Calculated properties

We ran r2SCAN+U on triclinic Ag1 Co1 F3 in No. 2 and found that its distance to the next valence band of its spin is 0.06 eV and its distance to the valence top of the other spin is 0.22 eV.

When BiSbTe3 in P2/m is calculated with r2SCAN+rVV10, the field gradient Vzz (Bi) is 4.73 ×10²¹ V/m², the field gradient's asymmetry (Bi) is 0.13, the quadrupole coupling size (Bi) is 48.3 MHz and the highest NQR line (Bi) is 8.04 MHz.

We ran r2SCAN meta-GGA on Y5NiPb3 in P63/mcm and found that its energy of formation is -0.7 eV per atom.

When ordered Hf0.5Zr0.5O2 in No. 2 is calculated with r2SCAN meta-GGA, the Frohlich mass (hole) is 3.0 m_e and the Frohlich mass (electron) is 1.9 m_e.

When Mg6ZnCrO8 in P4/mmm is calculated with r2SCAN+U, the mean Bader charge (Mg) is 1.75 e, the mean Bader charge (Zn) is 1.29 e, the mean Bader charge (Cr) is 1.42 e and the mean Bader charge (O) is -1.65 e.

When trigonal Bi1 Cs3 O8 V2 in No. 164 is calculated with r2SCAN meta-GGA (remark: has imaginary modes), the most imaginary phonon frequency is -26 cm-1, the highest phonon frequency is 963 cm-1 and the highest longitudinal phonon frequency at gamma is 963 cm-1.

We ran HSE06 hybrid DFT on tetragonal Ca1 O4 Tc1 in No. 88 and found that its sizes of the largest moments within atomic spheres (Tc) is 0.43 μB.

When an indium-on-lead substitution (site 2 of 2) in rhombohedral ordered PbZr0.5Ti0.5O3 in No. 160 (sublattice concentration 1/8) is calculated with r2SCAN+rVV10, the substitution energy is 1.2 eV.

We ran r2SCAN meta-GGA on cubic Ca2 O7 Sb2 in No. 227 and found that its mean electron mass is 0.30 electron masses.

We ran HSE06 hybrid DFT on orthorhombic As1 Li2 Rb1 in No. 59 and found that its theoretical band gap is 1.3 eV.

We ran r2SCAN meta-GGA on monoclinic Ca5 O6 Sr1(10-1) surface in No. 12 (Ca5 O6 Sr1-terminated, with Ca5 O6 Sr1 beneath) and found that its filled surface states above valence top is 0.13 eV, its empty surface states below conduction bottom is 0.60 eV and its tensile surface stress averaged over directions is 2.0 N/m.

When monoclinic O5 Ta1 W1 in No. 15 is calculated with r2SCAN+U, the electron density of states mass is 1.9 m_e, the effective density of conduction states at 300 K is 6.7e+19 per cm³, the distance to the next conduction band of its spin is 0.00 eV, the hole mass is 3.3 m_e, the hole density of states mass is 7.3 m_e and the effective density of valence states at 300 K is 4.9e+20 per cm³.

We ran r2SCAN meta-GGA on orthorhombic Cu1 Pd1 Rh1 Zr1 in No. 47 and found that its volume is 15 Å³ per atom.

We ran HSE06 hybrid DFT on tetragonal Ir1 Ru2 Sc3 in No. 123 and found that its volume is 16 Å³ per atom.

When tetragonal Fe1 Nb1 Ru2(110) surface in No. 123 (6.6-Å-thick slab) is calculated with optB86b-vdW+SOC, the density of states within about 0.2 eV of the Fermi level is 1.055 states/eV per atom, the largest spin moment on one atom is 2.847 μB and the largest orbital moment on one atom, in size is 0.087 μB.

When AlSiO3 in P-31m is calculated with r2SCAN meta-GGA, the bulk modulus is 167 GPa.

We ran r2SCAN meta-GGA on monoclinic Br1 Cl5 Li6 in No. 12 and found that its mean Bader basin volume (Li) is 3.7 Å³, its mean Bader basin volume (Br) is 34.3 Å³ and its mean Bader basin volume (Cl) is 30.4 Å³.

We ran r2SCAN meta-GGA on cubic Ag1 Mg3 S4 in No. 221 and found that its shear modulus is 49.0 GPa, its Young's modulus is 123 GPa, its Poisson ratio is 0.25, its density is 3.61 g/cm³, its hydrostatic bulk modulus is 83.3 GPa and its universal anisotropy index is 0.01.

We ran r2SCAN+rVV10 shifted to the HSE06 gap on triclinic C13H9BrN2 in No. 2 and found that its refractive index at 589 nm (at 3° from a) is 1.60, its refractive index at 589 nm (nearly perpendicular to the ab plane) is 2.05 and its refractive index at 589 nm (nearly perpendicular to the ac plane) is 3.34.

When orthorhombic ordered Ta0.5Nb0.5CuAl in No. 38 is calculated with HSE06 hybrid DFT (remark: doubtful: the average over energy may be far from the value at the Fermi level itself, and can even change the other way), the density of states within about 0.4 eV of the Fermi level is 0.461 states/eV per atom.

We ran r2SCAN meta-GGA on Y2PtGa in P21/m and found that its shear modulus is 26.6 GPa, its Young's modulus is 72.2 GPa, its Poisson ratio is 0.36, its density is 8.01 g/cm³, its hydrostatic bulk modulus is 82.3 GPa and its universal anisotropy index is 2.6.

When rhombohedral I2 Sr2 Te1 in No. 166 is calculated with rev-vdW-DF2, the mean electron mass is 0.62 electron masses.

When MgMnP4O12 in C2/c (at 300 K) is calculated with r2SCAN+U, the lattice thermal conductivity within one 100 nm grain (a) is 1.4 W/(m K), the lattice thermal conductivity within one 100 nm grain (b) is 1.7 W/(m K) and the lattice thermal conductivity within one 100 nm grain (c) is 1.4 W/(m K).

When cubic Gd3 Ge13 Ru4 in No. 223 is calculated with r2SCAN meta-GGA, the site moments (Ru) is -0.02 μB.

We ran r2SCAN meta-GGA on a dilute Rh solute in Cr2GaC in P63/mmc (remark: it replaces Ga) and found that its heat of solution at saturation is 0.91 eV, its change of volume is 1.0 Å³ per solute atom and its solute moment is 0.5 μB.

We ran HSE06 hybrid DFT on an arsenic-on-silicon substitution in cubic Bi12 O20 Si1 in No. 197 and found that its transition level above valence band (+1/-1) is 3.13 eV and its transition level below conduction band (+1/-1) is 0.48 eV.

We ran r2SCAN meta-GGA on orthorhombic Al1 N4 Zr6 in No. 63 and found that its permittivity at 633 nm (ε1) is -4.1 and its permittivity at 633 nm (ε2) is 17.

When PdPtAu7 in P-31m is calculated with PET-OMat-S (machine-learned potential), the bulk modulus is 150 GPa.

When orthorhombic Ga1 Nb2 S4 in No. 44 is calculated with r2SCAN meta-GGA, the resistivity times mean free path along worst axis is 87.3 ×10⁻¹⁶ Ω m².

When the oxygen–oxygen complex (O_{C}–O_{C}) in cubic C in No. 227 is calculated with HSE06 hybrid DFT, the net spin moment (charge +2) is 0 μB, the net spin moment (charge +1) is 1 μB, the net spin moment (charge -1) is 1 μB and the net spin moment (charge -2) is 0 μB.

When cubic Cs2NaAlF6 in Fm-3m is calculated with HSE06 hybrid DFT, the theoretical band gap is 9.0 eV.

We ran r2SCAN+U shifted to the HSE06 gap on monoclinic Mn1 O3 Pb1 in No. 15 and found that its theoretical onset above band gap is 0.11 eV, its onset of direct absorption at 10 per μm is 2.60 eV, its direct absorption at 589 nm is 0.00 per μm and its efficiency of an ideal solar cell 0.5 μm thick by direct absorption is 16.1 %.